Calculated properties

Within DFT-r2SCAN, TiSn3S6Se2 (space group No. 5) (-0.8% biaxial strain in the (100) plane) is found to have a longest S–neighbour distance in the first coordination sphere of 2.628 angstrom and a strain perpendicular to the (100) plane of 0.755 %.